First-principles data

Formula & Space group & Method & Remark & Result & measured \\
\hline
orthorhombic barium tin oxide (BaSn$_{2}$O$_{3}$) & Imma, no. 74 & r2SCAN & - & hull distance 98 meV per atom; cohesive energy of the solid 4.80 eV/atom; ρ 5.44 g cm⁻³; formation enthalpy with spin-orbit coupling -1.948 eV/atom & - \\
rhombohedral calcium zinc molybdenum oxide (Ca$_{2}$ZnMoO$_{6}$) & R3, no. 146 & r2SCAN & - & hull distance 56 meV per atom; cohesive energy of the solid 5.40 eV/atom; ρ 4.74 g cm⁻³ & - \\
orthorhombic Li$_{2}$SiO$_{3}$ & Cmc2$_{1}$, no. 36 & r2SCAN & - & hull distance 0.0 meV per atom; cohesive energy of the solid 5.46 eV/atom; ρ 2.55 g cm⁻³ & density 2.52 g/cm³ \\
cubic cesium lithium molybdenum oxide (CsLiMoO$_{4}$) & F$\bar{4}$3m, no. 216 & r2SCAN & - & hull distance 7 meV per atom; cohesive energy of the solid 5.07 eV/atom; ρ 3.34 g cm⁻³ & - \\
orthorhombic indium iridium oxide (In$_{2}$IrO$_{6}$) & Pnnm, no. 58 & r2SCAN & - & hull distance 86 meV per atom; cohesive energy of the solid 4.48 eV/atom; ρ 7.21 g cm⁻³; formation enthalpy with spin-orbit coupling -1.270 eV/atom & - \\
CsRbAuH3 & P63/mmc & r2SCAN & - & hull distance 42 meV per atom; cohesive energy of the solid 2.24 eV/atom; ρ 4.80 g cm⁻³; formation enthalpy with spin-orbit coupling -0.270 eV/atom & - \\
rhombohedral potassium praseodymium sulfide (KPrS$_{2}$) & R$\bar{3}$m, no. 166 & r²SCAN+rVV10 & 4f levels left out & hull distance 0.0 meV per atom; ρ 3.63 g cm⁻³ & - \\
Bi2Cu2ZrO4Se2 & I4/mmm & r2SCAN & - & hull distance 52 meV per atom; cohesive energy of the solid 4.63 eV/atom; ρ 8.41 g cm⁻³; formation enthalpy with spin-orbit coupling -1.416 eV/atom & - \\
monoclinic Cu$_{2}$HfTeS$_{2}$ & C2/m, no. 12 & r2SCAN & - & hull distance 80 meV per atom; cohesive energy of the solid 4.58 eV/atom; ρ 6.16 g cm⁻³; formation enthalpy with spin-orbit coupling -0.854 eV/atom & - \\
triclinic indium tin selenide (In$_{2}$SnSe$_{5}$) & P1, no. 1 & r²SCAN+rVV10 & - & hull distance 112 meV per atom; cohesive energy of the solid 3.26 eV/atom; ρ 4.83 g cm⁻³; formation enthalpy with spin-orbit coupling -0.474 eV/atom & - \\
triclinic C$_{16}$H$_{17}$ClN$_{4}$OS & P$\bar{1}$, no. 2 & r²SCAN+rVV10 & - & hull distance 212 meV per atom; cohesive energy of the solid 4.85 eV/atom; ρ 1.46 g cm⁻³ & - \\
HoMoO₄Br & P1̄ & r2SCAN & 4f levels left out & hull distance 0.0 meV per atom; ρ 5.48 g cm⁻³ & - \\
Yb2O2(CN2) & P-3m1 & r2SCAN & - & hull distance 0.0 meV per atom; cohesive energy of the solid 5.93 eV/atom; ρ 7.50 g cm⁻³; formation enthalpy with spin-orbit coupling -2.119 eV/atom & - \\
rhombohedral CoSiF$_{6}$ & R$\bar{3}$, no. 148 & r²SCAN+U & - & hull distance 0.0 meV per atom; ρ 3.75 g cm⁻³ & - \\
Na5AcBr8 & I-4 & r²SCAN+rVV10 & - & hull distance 51 meV per atom; cohesive energy of the solid 3.44 eV/atom; ρ 4.20 g cm⁻³; formation enthalpy with spin-orbit coupling -1.914 eV/atom & - \\
orthorhombic barium rhodium hydride (BaRhH$_{3}$) & C222$_{1}$, no. 20 & r2SCAN & - & hull distance 25 meV per atom; cohesive energy of the solid 3.46 eV/atom; ρ 5.53 g cm⁻³ & - \\
rhombohedral potassium bismuth scandium oxide (K$_{4}$BiSc$_{3}$O$_{8}$) & R$\bar{3}$m, no. 166 & r2SCAN & - & hull distance 62 meV per atom; cohesive energy of the solid 5.11 eV/atom; ρ 4.46 g cm⁻³; formation enthalpy with spin-orbit coupling -2.551 eV/atom & - \\
triclinic V(C$_{4}$O$_{4}$)(OH)·3H$_{2}$O & P$\bar{1}$, no. 2 & r²SCAN+U+rVV10 & - & hull distance 134 meV per atom; ρ 2.06 g cm⁻³ & - \\
monoclinic C$_{12}$H$_{12}$Br$_{2}$CdN$_{2}$ & C2/c, no. 15 & r²SCAN+rVV10 & - & hull distance 150 meV per atom; cohesive energy of the solid 4.79 eV/atom; ρ 2.32 g cm⁻³ & - \\
ThB2O5 & C2/c & r2SCAN & - & hull distance 8 meV per atom; cohesive energy of the solid 7.24 eV/atom; ρ 5.45 g cm⁻³; formation enthalpy with spin-orbit coupling -3.179 eV/atom & ThB2O5 (monoclinic, C2/m): density 5.53 g/cm³ \\
orthorhombic Pb(SCN)Cl & Pnma, no. 62 & r2SCAN & - & hull distance 174 meV per atom; cohesive energy of the solid 4.28 eV/atom; ρ 4.74 g cm⁻³; formation enthalpy with spin-orbit coupling -0.317 eV/atom & - \\
monoclinic LiCu(SO$_{4}$)(OH) & P2$_{1}$/m, no. 11 & r2SCAN & - & hull distance 15 meV per atom; cohesive energy of the solid 4.23 eV/atom; ρ 3.05 g cm⁻³ & - \\
monoclinic K$_{2}$EuSiSe$_{5}$ & P2$_{1}$/c, no. 14 & r²SCAN+rVV10 & - & hull distance 21 meV per atom; cohesive energy of the solid 3.79 eV/atom; ρ 4.33 g cm⁻³ & density 4.236 g/cm³ (monoclinic, 171 K, calculated from X-ray cell) \\
orthorhombic barium strontium copper oxide (BaSrCu$_{2}$O$_{4}$) & Amm2, no. 38 & r2SCAN & - & hull distance 21 meV per atom; cohesive energy of the solid 4.75 eV/atom; ρ 5.60 g cm⁻³ & - \\